DFT results

TaMnP (Pnma), double counting: fixed, kelvin: 600
functional: PBEsol+DMFT at 600 K with a fixed double counting
magnetic ions' share of the states at the poorer edge of the gap by DMFT, taken as 0 if there is no gap or a wide band sets it: 0.0 %
mean lasting moment of the Mn atoms by DMFT: 1.2 μB

double perovskite Ca2FeOsO6 (P21/c), double counting: following, kelvin: 600
functional: PBEsol+DMFT at 600 K
magnetic ions' share of the states at the poorer edge of the gap by DMFT, taken as 0 if there is no gap or a wide band sets it: 0.0 %

Sr2NiO3Cl (#129), u: 12.0, double counting: following, kelvin: 600
functional: PBEsol+DMFT at 600 K with U = 12 eV
magnetic ions' share of the states at the poorer edge of the gap by DMFT, taken as 0 if there is no gap or a wide band sets it: 0.0 %

lanthanum manganese rhodium oxide (LaMn3Rh4O12) (#204)
functional: PBEsol+DMFT at 600 K
magnetic ions' share of the states at the poorer edge of the gap by DMFT, taken as 0 if there is no gap or a wide band sets it: 4 %
mean lasting moment of the Mn atoms by DMFT: 4.0 μB

zirconium chromium phosphide (ZrCr4P2) (#136), double counting: fixed, kelvin: 600
functional: PBEsol+DMFT at 600 K with a fixed double counting
magnetic ions' share of the states at the poorer edge of the gap by DMFT, taken as 0 if there is no gap or a wide band sets it: 0.0 %

yttrium nickel arsenide (YNi4As2) (#136)
functional: PBEsol+DMFT at 600 K with a fixed double counting
magnetic ions' share of the states at the poorer edge of the gap by DMFT, taken as 0 if there is no gap or a wide band sets it: 0.0 %

Co2VO4 (I41/amd), double counting: following, kelvin: 600
functional: PBEsol+DMFT at 600 K
magnetic ions' share of the states at the poorer edge of the gap by DMFT, taken as 0 if there is no gap or a wide band sets it: 0.0 %

Ti3O5 (trititanium pentaoxide) (#12), double counting: fixed, kelvin: 600
functional: PBEsol+DMFT at 600 K with a fixed double counting
magnetic ions' share of the states at the poorer edge of the gap by DMFT, taken as 0 if there is no gap or a wide band sets it: 0.0 %

rubidium iron telluride (Rb2FeTe2) (#72), double counting: following, kelvin: 600
functional: PBEsol+DMFT at 600 K
magnetic ions' share of the states at the poorer edge of the gap by DMFT, taken as 0 if there is no gap or a wide band sets it: 61 %

scandium cobalt arsenide (ScCo4As2) (#136), double counting: fixed, kelvin: 600
functional: PBEsol+DMFT at 600 K with a fixed double counting
magnetic ions' share of the states at the poorer edge of the gap by DMFT, taken as 0 if there is no gap or a wide band sets it: 0.0 %

lithium cobalt tungsten oxide (Li2CoW2O8) (#2)
functional: PBEsol+DMFT at 600 K
magnetic ions' share of the states at the poorer edge of the gap by DMFT, taken as 0 if there is no gap or a wide band sets it: 8 %
mean lasting moment of the Co atoms by DMFT: 2.8 μB

magnesium cobalt oxide (Mg2CoO3) (#71), double counting: following, kelvin: 600
functional: PBEsol+DMFT at 600 K
magnetic ions' share of the states at the poorer edge of the gap by DMFT, taken as 0 if there is no gap or a wide band sets it: 81 %
mean lasting moment of the Co atoms by DMFT: 2.9 μB

Ni2Pd4CuZn intermetallic (#139), double counting: fixed, kelvin: 600
functional: PBEsol+DMFT at 600 K with a fixed double counting
magnetic ions' share of the states at the poorer edge of the gap by DMFT, taken as 0 if there is no gap or a wide band sets it: 0.0 %

strontium chromium ruthenium oxide (Sr3CrRuO7) (#107), double counting: following, kelvin: 600
functional: PBEsol+DMFT at 600 K
magnetic ions' share of the states at the poorer edge of the gap by DMFT, taken as 0 if there is no gap or a wide band sets it: 43 %